Calculated properties

Crystal; Space group; Method; Energy above hull [meV/atom]; Cohesive energy [eV/atom]; States at Fermi level [per eV per atom]; Unenhanced Sommerfeld coefficient [mJ/(mol K²)]; Density [g/cm³]
Ca3Mg2Al9; Immm; r2SCAN meta-GGA; 24; 3.21; 0.37; 12.2; 2.29